First-principles data

## 2H-molybdenum disulfide, Ta incorporated on the Mo sublattice next to the S vacancy
HSE06 results
double acceptor level (-/2-) above E_v: 1.35 eV
double acceptor level (-/2-) below E_c: 0.09 eV